Calculated properties

compound; symmetry; case; theory; remark; result
AlPdNiLa; P6_3mc; -; r2SCAN; -; "ε1 at 633 nm 0.19; imaginary part of the dielectric function at 633 nm 16"
CrB-type tantalum monoboride; -; -; PBEsol + spin-orbit coupling; -; "TCR at room temperature 0.44 % per K; electrical resistivity at 77 K 1.0 μΩ cm; 8 nm wire resistivity at room temperature along the best of three axes 25 μΩ cm; current-weighted average electron MFP ⟨ℓ⟩ at room temperature 17 nm; Drude relaxation time at room temperature 23 fs; Wiedemann–Franz estimate of κe at room temperature 70 W/(m K)"
hafnium silicate (HfSiO4); I4_1/amd; Y substituting for Hf neighboring an interstitial H atom; HSE06; -; "binding energy Eb (Y_{Hf}^0 + H_{i}^+1 → (Y_{Hf}-H_{i})^+1, energy cost of separating the pair) 0.23 eV; binding energy Eb (Y_{Hf}^-1 + H_{i}^+1 → (Y_{Hf}-H_{i})^0, energy cost of separating the pair) 0.50 eV; binding energy Eb (Y_{Hf}^-1 + H_{i}^-1 → (Y_{Hf}-H_{i})^-2, energy cost of separating the pair) -0.26 eV"
Ti2NiP5; Pnma; -; r2SCAN; -; compression modulus 144 GPa
P-4m2 Ga2AsP(100) [zincblende (110)] on Fm-3m K2PtCl6(110); -; -; r²SCAN+rVV10 with HSE06 band edges; -; "hole barrier from Ga2AsP into K2PtCl6 1.78 eV; electron barrier from K2PtCl6 into Ga2AsP 0.616 eV"
ordered Rb1.5Na0.5AgH3; P-3m1; -; r²SCAN shifted to the HSE06 gap; -; "long-wavelength index of refraction 1.77; electronic contribution to the dielectric constant 3.12; refractive index n (λ = 589 nm) 1.84; zero-frequency electronic birefringence Δn(0) 0.040; optical birefringence at 589 nm 0.050; Abbe number Vd 13"
Ga16Ir7Sc6; Fm-3m; -; r2SCAN; -; "ε1 at 633 nm 1.1; imaginary part of the dielectric function at 633 nm 18"
Pd3Ta4S16; C2/m; -; HSE06; -; theoretical band gap 0.00 eV
RhScMgO4; Imma; electrons; HSE06 + spin-orbit coupling; -; highest power factor normalised by the relaxation time at room temperature with a Seebeck coefficient of magnitude no less than 100 microvolts per K 3.3 ×10¹⁰ W/(m K² s)
interface of Ge with GeSn (Sn fraction 0.125), strained to Si0.03125Ge0.84375Sn0.125 (001); -; -; HSE06 + spin-orbit coupling; -; "electron barrier from Ge into Ge0.875Sn0.125 -0.117 eV; hole barrier from Ge into Ge0.875Sn0.125 -0.0335 eV; theoretical bandgap of Ge 0.427 eV; theoretical bandgap of Ge0.875Sn0.125 0.277 eV"
Ag5La6; Immm; -; r2SCAN; -; "elastic stiffness C44 10.5 GPa; elastic stiffness C55 10.3 GPa; elastic stiffness C66 11.8 GPa"
Al3NPAs; Imm2; -1% axial strain in the [010] direction; r2SCAN; -; "lattice constant a 3.677 angstrom; b lattice parameter 3.642 angstrom; c 15.23 angstrom; calculated density 3.270 g/cm^3; average nearest-neighbor distance ⟨dNN⟩ 2.180 angstrom; minimum first-shell coordination distance d_min of N 2.019 angstrom"
SbN3; R3; -; HSE06; -; theoretical band gap 1.23 eV
gamma''-Ni3Nb; I4/mmm; -; MS0; -; density of states N(E) averaged over approximately EF ± 0.4 eV 0.495 states/eV per atom
Ba4YPt3O12; C2/m; -; r2SCAN; -; "plasma frequency ωp 0.79 eV; rms Fermi velocity ⟨v_F²⟩^(1/2) 1.01 ×10⁵ m/s; ρ·λ 88.2 ×10⁻¹⁶ Ω m²; plasma frequency along the direction where it is lowest 0.56 eV; largest principal plasma frequency 1.11 eV; figure of merit ρλ along the optimal transport axis 49.1 ×10⁻¹⁶ Ω m²"
Ni5Cr; P-62m; -; r2SCAN; -; "G 87.6 GPa; E 230 GPa; lateral contraction ratio ν 0.31; calculated density 8.77 g/cm^3; incompressibility K 205 GPa; universal anisotropy factor AU 0.33"
Sc2WRu3; P-3m1; -; r2SCAN; -; "closest Sc–Ru contact distance 2.67 angstrom; closest W–Ru contact distance 2.70 angstrom"
Y3RuSn2; Pnma; 119Sn Mössbauer spectrum; r2SCAN; -; average isomer shift relative to CaSnO3 or SnO2 1.77 mm/s
TaNb2As; I-4; -; r2SCAN; -; elastic stiffness C16 5.6 GPa
InCoTeO6; P312; -; r²SCAN+U; -; "ΔE_hull 0.0 meV atom⁻¹; calculated density 6.64 g/cm^3; formation energy with SOC -1.443 eV per atom"
RbSbO2; C2/c; (001) face, 9.3 Å thick layer; MACE-MPA-0 (machine-learned potential); -; γ_surf 0.25 J m⁻²
copper hydrogen phosphate (CuHPO4); R-3; at T = 300 K; r2SCAN; -; "intragrain lattice thermal conductivity along a for a grain size of 100 nm 1.9 W/(m K); b-axis lattice thermal conductivity of a single 100 nm grain 1.9 W/(m K)"
β-Zn2V2O7; C2/m; Co substituting for V, 16.7% Co; HSE06; doubtful; theoretical widest gap in the density of states around EF 1.153 eV
Ni2ErB2; C2/c; (11-1) face, Er termination above Ni; r2SCAN; -; Δz of surface Er (positive away from the slab center) -0.15 angstrom
Mg3Mo2O11Se; P-1; -; r2SCAN; -; heat of formation -2.28 eV per atom
tetragonal Nb4N5(001)/monoclinic HgCdO2(11-1) interface; -; -; r²SCAN+rVV10; this method failed a lab check: work of separation; work of separation 2.45 J m⁻²
Mn3Ag4Te8; R-3m; -; r²SCAN+rVV10; -; "ρλ along the worst axis 23.8 ×10⁻¹⁶ Ω m²; spin polarisation of the current 43 %"
GaCuBaF6; C2; -; r²SCAN shifted to the HSE06 gap; -; "lowest photon energy with direct absorption coefficient α_dir ≥ 1 μm⁻¹ 3.79 eV; theoretical absorption threshold measured from the band-gap energy 0.41 eV; lowest photon energy with direct absorption coefficient α_dir ≥ 10 μm⁻¹ 6.41 eV; coefficient of direct absorption for 589 nm light 0.00 per μm; ideal solar cell efficiency for a 0.5 μm thick absorber with direct absorption only 0.5 %"
Ta2Ge; Pnma; -; r2SCAN; -; "CIELAB lightness L* 78; CIELAB a* -1; CIE b* 4; CIELAB chroma C* 4"
Al3NiCoIr; Amm2; (010) face, 6.2 Å thick layer; HSE06; -; theoretical band gap 0.00 eV
OsS2Cl12; C2/m; -; vdW-DF-C09; -; largest local spin magnetic moment μ_spin 1.286 Bohr magnetons
orthorhombic ZrPtGe(001)/hexagonal Hf5Al3N(0001) interface; -; -; r²SCAN+rVV10; -; "work of separation 4.45 J m⁻²; smallest cross-interface atomic separation 2.07 angstrom; contact potential Vc 1.54 eV"